{"formula": "Ag3In5", "sg": "Pmm2", "case": "neutral In vacancy (site 3 of 5), 32-atom cell, In-rich", "xc": "PET-OMat-S (machine-learned potential)", "remark": "doubtful: it relaxed to a cell whose proportions differ from the given one's by over 8%", "ΔE_f [eV]": 0.23}
{"formula": "CoPdP", "sg": "P4/nmm", "case": "neutral P vacancy, P-rich", "xc": "DFT-r2SCAN", "ΔE_f [eV]": 3.03}
{"formula": "Pr3WO6(BO3)", "sg": "P63", "case": "neutral B vacancy, B-rich", "xc": "DFT-r2SCAN", "ΔE_f [eV]": 9.31}
{"formula": "Al2Ga4P3Sb3", "sg": "Pm", "case": "neutral Al-on-Ga antisite defect (AlGa) (next to 3 P and 1 Sb), 24-atom cell, from the pure elements", "xc": "rev-vdW-DF2", "remark": "doubtful: it includes the strain energy of another functional's geometry", "ΔE_f [eV]": -0.45}
{"formula": "FeGaIr", "sg": "P-62m", "case": "neutral interstitial O (O_i), 27-atom cell, from the pure elements", "xc": "DFT-PBEsol", "ΔE_f [eV]": 0.02}
{"formula": "SnPtO4", "sg": "P2/m", "case": "neutral Sn-on-Pt antisite, 24-atom cell, from the pure elements", "xc": "DFT-PBEsol", "ΔE_f [eV]": -3.55}
{"formula": "NbTa8", "sg": "I4/mmm", "case": "neutral interstitial O (O_i), 27-atom cell, Nb-rich", "xc": "DFT-HSE06", "remark": "doubtful: it includes the strain energy of another functional's geometry", "ΔE_f [eV]": -4.36}
{"formula": "Sc4S", "sg": "R-3m", "case": "neutral Sc vacancy, site 6c at 0 0 0.38, Sc-rich", "xc": "DFT-r2SCAN", "ΔE_f [eV]": 2.12}
{"formula": "BeGa2Te4", "sg": "I-4", "case": "neutral Te vacancy, Te-rich", "xc": "r2SCAN+rVV10", "ΔE_f [eV]": 2.37}
{"formula": "Bi2CsNa5", "sg": "P3m1", "case": "neutral Na-on-Bi antisite defect (NaBi) (11-fold site), 32-atom cell, from the pure elements", "xc": "PBEsol+D3", "remark": "doubtful: it includes the strain energy of another functional's geometry", "ΔE_f [eV]": 2.08}
{"formula": "BiP2Te3Y6", "sg": "P-1", "case": "neutral Y monovacancy (VY) (next to 1 Bi, 2 P and 3 Te), 36-atom cell, from the pure elements", "xc": "r2SCAN+SOC", "remark": "doubtful: it includes the strain energy of another functional's geometry", "ΔE_f [eV]": 2.55}
{"formula": "C2Nb2Ti", "sg": "C2/c", "case": "neutral Nb monovacancy (VNb), site 4e at 0 0.43 0.25, Nb-rich", "xc": "DFT-r2SCAN", "ΔE_f [eV]": 4.41}
{"formula": "In5Ga2As7", "sg": "P1", "case": "neutral In-on-As antisite (site 4 of 7), 28-atom cell, from the pure elements", "xc": "DFT-HSE06", "remark": "doubtful: it includes the strain energy of another functional's geometry", "ΔE_f [eV]": 2.70}
{"formula": "Au4SnSr", "sg": "F-43m", "case": "neutral Sn-on-Au antisite defect (SnAu), 24-atom cell, from the pure elements", "xc": "DFT-PBEsol", "remark": "doubtful", "ΔE_f [eV]": 0.06}
{"formula": "hP16-B3W", "sg": "P63/mmc", "case": "neutral interstitial N (N_i), 48-atom cell, B-rich", "xc": "AM05", "remark": "doubtful: it includes the strain energy of another functional's geometry", "ΔE_f [eV]": 3.61}
{"formula": "InZr7", "sg": "Fm-3m", "case": "neutral Zr-on-In antisite defect (ZrIn), 32-atom cell, In-rich", "xc": "PET-OMAD-S (machine-learned potential)", "ΔE_f [eV]": 1.52}
{"formula": "Sc4CoSb", "sg": "C2/c", "case": "neutral Sc vacancy (12-fold site), 24-atom cell, from the pure elements", "xc": "DFT-r2SCAN", "ΔE_f [eV]": 2.05}
{"formula": "Al4TaTi", "sg": "Cmcm", "case": "neutral interstitial H (H_i), 36-atom cell, from the pure elements", "xc": "r2SCAN+SOC", "ΔE_f [eV]": 0.55}
{"formula": "AgSbTe2", "sg": "P-3m1", "case": "neutral Te-on-Ag antisite defect (TeAg) (site 1 of 2), 36-atom cell, from the pure elements", "xc": "DFT-PBEsol", "ΔE_f [eV]": -0.06}
{"formula": "Mg3S4V", "sg": "R-3m", "case": "neutral vanadium monovacancy (v_V), V-rich", "xc": "r2SCAN+rVV10", "ΔE_f [eV]": 1.66}
{"formula": "Al7GaO12", "sg": "R-3", "case": "neutral Ga monovacancy (VGa), Ga-rich", "xc": "DFT-r2SCAN", "ΔE_f [eV]": 9.82}
{"formula": "InIrO8Sc2", "sg": "Cmmm", "case": "neutral O monovacancy (VO) (next to 1 In and 2 Sc), 24-atom cell, from the pure elements", "xc": "DFT-r2SCAN", "ΔE_f [eV]": 1.17}
{"formula": "wurtzite-stannite Ag2HgSe4Sn", "case": "neutral Se monovacancy (VSe), Se-rich", "xc": "r2SCAN+rVV10", "ΔE_f [eV]": 1.29}
{"formula": "CuHf2InO6", "sg": "R3", "case": "neutral In-on-Hf antisite defect (InHf) (site 1 of 2), 40-atom cell, from the pure elements", "xc": "r2SCAN+rVV10", "remark": "doubtful: it includes the strain energy of another functional's geometry", "ΔE_f [eV]": 5.65}